DFT results

With DFT (r2SCAN), we obtain for intermetallic V₃CoNi₂ (P4/mmm, tetragonal) a perceptual lightness L* of 82, a CIE 1976 a* coordinate of 0.00, a CIELAB b* of 0.00 and a colour coordinate C* (CIELAB) of 0.00. Calculations on intermetallic BaGa₂Sn₃ (P6/mmm, hexagonal) with DFT (r2SCAN) yield a perceptual lightness L* of 90, a CIE 1976 a* coordinate of 0.00, a CIELAB b* of 3 and a colour coordinate C* (CIELAB) of 3. With DFT (r2SCAN), we obtain for the scandium nickel germanide ScNi₆Ge₆ (P6/mmm, hexagonal) a perceptual lightness L* of 76, a CIE 1976 a* coordinate of -2, a CIELAB b* of 6 and a colour coordinate C* (CIELAB) of 6. With DFT (r2SCAN), we obtain for intermetallic TaMoIr₂ (P4/mmm, tetragonal) a perceptual lightness L* of 79, a CIE 1976 a* coordinate of -1, a CIELAB b* of 0.00 and a colour coordinate C* (CIELAB) of 1. With DFT (r2SCAN), we obtain for intermetallic SrRhPdSn₂ (I4̄m2, tetragonal) a perceptual lightness L* of 70, a CIE 1976 a* coordinate of 3, a CIELAB b* of 4 and a colour coordinate C* (CIELAB) of 5. With DFT (r2SCAN), we obtain for Zr4RhSi (I422) a perceptual lightness L* of 80, a CIE 1976 a* coordinate of 4, a CIELAB b* of 4 and a colour coordinate C* (CIELAB) of 6. With DFT (r2SCAN), we obtain for intermetallic Ti₂PtAu (P4/mmm, tetragonal) a perceptual lightness L* of 77, a CIE 1976 a* coordinate of 2, a CIELAB b* of 3 and a colour coordinate C* (CIELAB) of 4. Calculations on intermetallic Ti₂Pt₉Au (P4/mmm, tetragonal) with DFT (r2SCAN) yield a perceptual lightness L* of 84, a CIE 1976 a* coordinate of -1, a CIELAB b* of -2 and a colour coordinate C* (CIELAB) of 2. With r2SCAN+rVV10, we obtain for the barium zirconium sulfide Ba₃Zr₂S₆ (R3̄c, rhombohedral) a perceptual lightness L* of 48, a CIE 1976 a* coordinate of -1, a CIELAB b* of -8 and a colour coordinate C* (CIELAB) of 8. With DFT (r2SCAN), we obtain for intermetallic MgAuGa (F4̄3m, cubic) a perceptual lightness L* of 93, a CIE 1976 a* coordinate of -6, a CIELAB b* of 17 and a colour coordinate C* (CIELAB) of 18. Calculations on Ti2Rh3Ga (P-3m1) with DFT (r2SCAN) yield a perceptual lightness L* of 74, a CIE 1976 a* coordinate of 0.00, a CIELAB b* of -1 and a colour coordinate C* (CIELAB) of 1. Calculations on the nickel antimonide Ni₂Sb₃ (R3̄c, rhombohedral) with DFT (r2SCAN) yield a perceptual lightness L* of 82, a CIE 1976 a* coordinate of 0.00, a CIELAB b* of 1 and a colour coordinate C* (CIELAB) of 1. Calculations on Rh3Pt3Zn2 (Pmmm) with DFT (r2SCAN) yield a perceptual lightness L* of 89, a CIE 1976 a* coordinate of -1, a CIELAB b* of 9 and a colour coordinate C* (CIELAB) of 9. Calculations on the sodium palladium arsenide NaPd₅As₂ (Immm, orthorhombic) with DFT (r2SCAN) yield a perceptual lightness L* of 77, a CIE 1976 a* coordinate of 1, a CIELAB b* of 4 and a colour coordinate C* (CIELAB) of 4. With DFT (r2SCAN), we obtain for the strontium rhodium copper silicide SrRhCuSi₂ (I4̄m2, tetragonal) a perceptual lightness L* of 69, a CIE 1976 a* coordinate of 13, a CIELAB b* of 9 and a colour coordinate C* (CIELAB) of 16. With DFT (r2SCAN), we obtain for intermetallic Ag₂Au₈Zn (C2/m, monoclinic) a perceptual lightness L* of 91, a CIE 1976 a* coordinate of 1, a CIELAB b* of 33 and a colour coordinate C* (CIELAB) of 33.